Computed values

1. CaAl4O7 (C2/c), at 600 K: DFT-r2SCAN κ$_{lat}$ (a axis) 3.4 W/m-K, phonon thermal conductivity along b 3.3 W/m-K, κ$_{ph}$ ∥ c 4.6 W/m-K
2. CrRhGeO$_6$ (P4$_2$nm, No. 102), for T = 600 K: r2SCAN+U median free path of the heat carriers 40 nm, median group velocity of heat-carrying phonons 4.3 km/s, median phonon scattering time for heat-carrying modes 7.4 ps
3. SbTeCl (P3m1, No. 156), two-dimensional crystal, 2-layer: TASK (remark: doubtful) surface ionization energy 7.0 eV
4. Y$_4$GaC$_2$Bi (P$\bar{6}$m2, No. 187): DFT-r2SCAN Y–C nearest-neighbor distance 2.45 Å, Y–Ga nearest-neighbor distance 3.18 Å, Y–Bi nearest-neighbor distance 3.38 Å
5. Cu$_6$Sn$_5$(110)/LaAsTe(100) interface: r2SCAN+rVV10 with HSE06 band edges (remark: this method failed a lab check: a barrier's change between two metals on one substrate) electron Schottky barrier 0.20 eV
6. SrCu$_2$S$_2$ (Pnma, No. 62): DFT-HSE06 calculated E$_g$^dir 1.98 eV, calculated band gap in the presence of spin-orbit coupling 1.98 eV
7. Ca$_3$LaCd$_4$Si$_4$ (C2/m, No. 12): MACE-MPA-0 (machine-learned potential) (remark: doubtful: it relaxed to a cell whose proportions differ from the given one's by over 8%) transverse wave speed c$_T$ in a polycrystalline solid 2.584 km/s, θ$_D$ from elastic constants 298.4 K
8. HgAl2Te4 (I-4): r2SCAN and r2SCAN+rVV10 ε$_{inf}$ 8.28, ionic dielectric constant 3.66, optical index n 2.88, birefringence magnitude 0.066, R (below E$_g$) 0.234, electronic polarisability 38.0 Å³ per formula unit
9. HoTe$_3$ (Cmcm, No. 63), hole-type charge carriers: r2SCAN+SOC (remark: The undoped crystal's own electrons and holes change the coefficient by 10 μV/K or more up to 10²¹ per cm³ at 300 K, up to 10²¹ at 600 K and up to 10²¹ at 900 K, and the second set's often at heavier doping and lower temperature too. Those values, of which some even have their sign reversed, hang on the overlap, and on giving electrons and holes the same relaxation time. r2SCAN can close a real gap) S at carrier concentration 1e+18 cm⁻³ and T = 300 K -4 uV/K, S at carrier concentration 1e+19 cm⁻³ and T = 300 K -4 uV/K, S at carrier concentration 1e+20 cm⁻³ and T = 300 K -4 uV/K, S at carrier concentration 1e+21 cm⁻³ and T = 300 K -4 uV/K
10. Co$_2$PtNi$_2$Al$_3$ (Pmm2, No. 25): DFT-r2SCAN near-Fermi-level density of states (DOS, window half-width ≈ 0.2 eV) 0.550 states/eV per atom
11. K$_2$ErBiSe$_4$ (P2/m, No. 10): r2SCAN+rVV10 formation enthalpy -1.5 eV atom⁻¹
12. Ba$_3$Cr$_2$TaO$_9$ (Ama2, No. 40): r2SCAN+U electron effective mass m$_n$* (density of states) 5.5 m₀, conduction-band effective DOS at room temperature 3.3e+20 cm^-3, gap to the next-higher conduction band in the same spin channel 2.51 eV, hole effective mass m$_h$* 4.6 m₀, effective hole mass for density of states calculations 6.0 m₀, effective density of states for holes at room temperature 3.7e+20 cm^-3
13. MgSnO$_3$ (R$\bar{3}$c, No. 167): DFT-r2SCAN volume per atom 11 Å3/atom
14. chalcopyrite AgInTe$_2$, antisite In on the Te sublattice: r2SCAN+rVV10 with HSE06 band edges (+1/0) defect level above the top of the valence band 0.50 eV, (+1/0) defect level below the bottom of the conduction band 0.49 eV, (0/-1) defect level above the top of the valence band 0.80 eV, (0/-1) defect level below the bottom of the conduction band 0.19 eV
15. Bi3S4 (C2/m): r2SCAN+rVV10 interband ε$_2$ at 3 eV 17, interband ε$_2$ at 5 eV 9.3
16. Rb$_2$Li$_2$RhO$_4$ (C2/m, No. 12): DFT-r2SCAN mean Rb Bader volume 21.1 Å^3, mean Li Bader volume 2.7 Å^3, mean Rh Bader volume 11.8 Å^3, mean O Bader volume 13.9 Å^3